Computed values

Formula & Space group & Method & Heat capacity at constant volume (50 K) [J/(mol K)] & Heat capacity at constant volume (100 K) [J/(mol K)] & Heat capacity at constant volume (200 K) [J/(mol K)] & Heat capacity at constant volume (298 K) [J/(mol K)] & Heat capacity at constant volume (600 K) [J/(mol K)] & Heat capacity at constant volume (1000 K) [J/(mol K)] \\
\hline
SrAg2GeSe2S2 & C2 & r2SCAN & 88.8 & 140.0 & 177.6 & 188.8 & 196.8 & 198.4 \\
Ca$_2$PN$_3$ & Cmce, orthorhombic & r2SCAN & 9.6 & 38.4 & 80.4 & 104.4 & 133.2 & 143.4 \\
sodium aluminum hexahydride (Na3AlH6) & P2$_1$/c, monoclinic & r2SCAN & 28 & 67 & 106 & 134 & 194 & 225 \\
CuAgBa$_4$O$_6$ & Cmcm, orthorhombic & r2SCAN & 77 & 155 & 232 & 262 & 289 & 295 \\
SnHgAg$_2$Se$_2$S$_2$ & Fmm2, orthorhombic & r2SCAN+rVV10 & 89.6 & 140.0 & 178.4 & 189.6 & 196.8 & 198.4 \\
MgLi$_2$Br$_4$ & Cmmm, orthorhombic & r2SCAN & 65.1 & 121.1 & 156.8 & 165.9 & 172.2 & 173.6 \\
BaAsF$_7$ & P-1, triclinic & r2SCAN & 51.3 & 93.6 & 150.3 & 180.0 & 210.6 & 219.6 \\
potassium copper phosphate (KCuPO4) & Cmce, orthorhombic & r2SCAN & 28.0 & 61.6 & 100.1 & 123.2 & 154.7 & 166.6 \\
Bi2Ti4O11 & C2/c & r2SCAN & 56 & 136 & 262 & 326 & 394 & 413 \\
G-lanthanum disilicate (La2Si2O7) & P2$_1$/c, monoclinic & r2SCAN & 36 & 89 & 154 & 192 & 244 & 262 \\
In4Sb3As & P-43m & r2SCAN+rVV10 & 88.0 & 149.6 & 184.0 & 192.0 & 197.6 & 199.2 \\
BaGaAlO4 & C2 & r2SCAN & 31.5 & 63.0 & 105.0 & 130.2 & 159.6 & 168.7 \\